DFT (r2SCAN) run on Pt₃TiLa₂Si₄ in P4̄m2 finished: CIE L* = 76, CIE 1976 a* coordinate = -3, b* = 5, CIELAB chroma C* = 6